Computed values

BiBrI$_{2}$ (P1, #1) / HSE06+D3(BJ) (remark: doubtful) / m$_{h}$* (harmonic average over directions) 0.928 m₀
CdCuF$_{4}$ (110) (I4/mcm, #140) / r2SCAN+U+rVV10 / E$_{surf}$ 0.87 J m-2
TaWMo (I4mm) / r²SCAN / EFG tensor eigenvalue V$_{zz}$ for Ta 1.34 ×10²¹ V/m² / quadrupole asymmetry parameter for tantalum 0.00 / magnitude of the Ta quadrupole coupling constant 103 MHz / highest NQR transition frequency for Ta 22.0 MHz / EFG tensor eigenvalue V$_{zz}$ for W -1.17 ×10²¹ V/m² / quadrupole asymmetry parameter for tungsten 0.00
InY$_{5}$ (Cm, #8) / r²SCAN / number of interstitial electrons per formula unit 0.26
FeGdKO$_{3}$ (Cmcm, #63) / r2SCAN+U / net spin moment 0.50 μ_B/atom
Ga$_{7}$P$_{5}$Sb$_{2}$ (R3m, #160), (10$\bar{1}$0)-plane biaxial strain: -0.75% / SevenNet-l3i5 (machine-learned potential) / volume per atom 22.9 Å^3/atom
Fe2NbTe3 (P21/m) / r2SCAN+rVV10 / partial DOS of Fe 3d states at E$_{F}$ per eV and Fe atom 0.30 / partial DOS of Nb 4d states at E$_{F}$ per eV and Nb atom 0.32 / partial DOS of Te 5s states at E$_{F}$ per eV and Te atom 0.003 / partial DOS of Te 5p states at E$_{F}$ per eV and Te atom 0.081
Cu$_{2}$In$_{2}$La (C2/m, #12) / r2SCAN+rVV10 / volume per atom 21.3 Å^3/atom